Simulation summary

LDA gives Ti2Cr (Cmcm) a cell volume V (Z = 4) of 168.9 Å³ and a volume per atom of 14.08 Å³.